compound  space group  theory  volume of the unit cell [Å³]  number of atoms in the cell
ordered YSb0.2As0.8  Immm  r2SCAN  514.7  20